formula & space group & system & method & remark & formation energy (charge 0, Fermi level at VBM) [eV] \\
\hline
monoclinic Sc2Se3 & C2/m & selenium interstitial, Δμ at the growth limit of lowest defect ΔH_f & r2SCAN with HSE06 band edges & further charges may be stable & 1.34 \\